## trigonal MgTcF6 (P-31c)
r2SCAN meta-GGA results
largest spin moment within a sphere: 1.74 μB
mean spin splitting in the top 1 eV of filled states: 0.006 eV
mean spin splitting in the bottom 1 eV of empty states: 0.00 eV
best other order less best altermagnet: 0.1 meV per magnetic atom

## SrMn2P2 (I4/mmm)
r2SCAN meta-GGA results
largest spin moment within a sphere: 3.63 μB

## monoclinic CsGdFeO3 (P21/m)
r2SCAN+U results
largest spin moment within a sphere: 6.85 μB
best other order less best altermagnet: -12 meV per magnetic atom

## tetragonal CrIrO4 (I41md)
r2SCAN+U results
largest spin moment within a sphere: 2.19 μB
best other order less best altermagnet: -77 meV per magnetic atom

## monoclinic MnNbVO6 (Cm)
r2SCAN+U results
largest spin moment within a sphere: 4.13 μB

## triclinic MnIn2F6 (P-1)
r2SCAN+U results
largest spin moment within a sphere: 4.16 μB

## orthorhombic Ti3Ge (Pmmn)
r2SCAN meta-GGA results
largest spin moment within a sphere: 0.45 μB
mean spin splitting in the top 1 eV of filled states: 0.050 eV
mean spin splitting in the bottom 1 eV of empty states: 0.049 eV
largest spin polarisation of a current: 7 %
best other order less best altermagnet: 0.3 meV per magnetic atom

## LiCuNp2O2Te2 (P-4m2)
r2SCAN meta-GGA results
largest spin moment within a sphere: 3.35 μB